DFT results

monoclinic Pt$_{7}$Sn$_{3}$ (space group #12) was studied in r2SCAN, where its bulk modulus K equals 175 GPa.
monoclinic ZnSbO$_{2}$Br (space group #11) was studied in r2SCAN+rVV10 shifted to the HSE06 gap, where its RI at 589 nm (along b) equals 2.13, its refractive index n for 589 nm light polarised at 34° to the c axis equals 2.15 and its n (λ = 589 nm, E at 35° to a) equals 2.19.
Within MS1, rhombohedral perovskite PrNiO$_{3}$ is found to have a net magnetic moment μ of 0.6 Bohr magnetons per atom.
Within r2SCAN with HSE06 band edges, a substitutional Li impurity at the Sr site in orthorhombic Sr$_{2}$ZrO$_{4}$ (space group #55) is found to have a zero-phonon line (ZPL) for electron capture at q = 0 of 4.07 eV, a Franck–Condon shift for electron capture at charge 0 of 1.32 eV, a ⟨ħω⟩ (e⁻ capture, initial q = 0) of 45 meV, a lower limit of the Huang-Rhys parameter for electron capture at q = 0 of 29.1, a classical barrier for nonradiative electron capture in the 0 charge state of 1.42 eV and a luminescence peak if a centre of charge 0 captures an electron radiatively of 2.75 eV.
Within r2SCAN, tetragonal HfPdPtAu (space group #119) is found to have an energy below which phonons contribute half of the electrical resistivity at 77 K of 13 meV.
Within PBEsol, monoclinic BaMnAs$_{2}$O$_{8}$ (space group #12) (remark: not the ground state) is found to have a net magnetic moment μ of 0.2 Bohr magnetons per atom.
Within r2SCAN+U, monoclinic RbMnMo$_{2}$O$_{8}$ (space group #12) is found to have an energy above the convex hull of 8 meV per atom and a ρ$_{calc}$ of 3.62 g/cm^3.
monoclinic Hf$_{4}$Ru$_{2}$In$_{5}$ (space group #10) was studied in r2SCAN, where its mean atoms-in-molecules (AIM) basin volume for Hf equals 15.6 Å³, its mean atoms-in-molecules (AIM) basin volume for Ru equals 21.2 Å³ and its mean atoms-in-molecules (AIM) basin volume for In equals 25.0 Å³.
Within r2SCAN+rVV10, the (301) surface of tetragonal Gd$_{4}$PbSb$_{2}$ (space group #122) is found to have a γ$_{surf}$ of 1.1 J/m2.
trigonal ordered GeS$_{0.5}$SeTe$_{0.5}$ (space group #156) was studied in HSE06, where its calculated VBM–CBM gap equals 0.0 eV.
Within LDA, cubic KNa$_{2}$As (space group #225) is found to have an elastic stiffness coefficient c$_{44}$ of 20.23 GPa, a Poisson's ratio ν$_{H}$ in the Hill approximation of 0.237, a polycrystalline longitudinal sound velocity of 4.119 km s⁻¹, a polycrystalline transverse sound velocity of 2.419 km s⁻¹ and a Debye temperature from elastic constants of 280.4 K.
A substitutional vanadium impurity at the Rh site in tetragonal Sr$_{2}$RhTaO$_{6}$ (space group #87) (optimal growth conditions for forming the defect) was studied in r2SCAN with HSE06 band edges, where its E$_{f}$(q = +1, E$_{F}$ = E$_{VBM}$) equals -0.22 eV, its E$_{f}$(q = 0, E$_{F}$ = E$_{VBM}$) equals 1.52 eV and its E$_{f}$(q = -1, E$_{F}$ = E$_{VBM}$) equals 4.12 eV.
Cu2NiTi3(PO4)6 (space group P1) was studied in HSE06, where its highest Ni on-site moment magnitude within atom-centered spheres equals 1.74 Bohr magnetons and its highest Cu on-site moment magnitude within atom-centered spheres equals 0.82 Bohr magnetons.
monoclinic ordered Cd$_{0.5}$Zn$_{0.5}$Te$_{0.25}$Se$_{0.75}$ (space group #5) was studied in r2SCAN + spin-orbit coupling, where its undoped electrical conductivity over relaxation time along the best-conducting direction at 600 K equals 3.9e-05 ×10¹⁸ per Ω m s, its undoped electrical conductivity over relaxation time along the best-conducting direction at 900 K equals 0.0034 ×10¹⁸ per Ω m s, its second-largest principal value of intrinsic σ/τ at 600 K equals 3.7e-05 ×10¹⁸ per Ω m s, its second-largest principal value of intrinsic σ/τ at 900 K equals 0.0032 ×10¹⁸ per Ω m s, its undoped electrical conductivity over relaxation time along the third principal axis at 600 K equals 3.6e-05 ×10¹⁸ per Ω m s and its undoped electrical conductivity over relaxation time along the third principal axis at 900 K equals 0.0031 ×10¹⁸ per Ω m s.
the interface between Ta (110) and B-terminated ZrB$_{2}$ (0001) was studied in r2SCAN+rVV10, where its interface spacing equals 1.68 Å.
Within r2SCAN, LaNiPdGa (space group P-3m1) is found to have a La 5d PDOS at E$_{F}$ (states/eV/La atom) of 0.60, a La 4f PDOS at E$_{F}$ (states/eV/La atom) of 0.088, a Ni 3d PDOS at E$_{F}$ (states/eV/Ni atom) of 0.45, a Pd 4d PDOS at E$_{F}$ (states/eV/Pd atom) of 0.15, a Ga 4s PDOS at E$_{F}$ (states/eV/Ga atom) of 0.040 and a Ga 4p PDOS at E$_{F}$ (states/eV/Ga atom) of 0.59.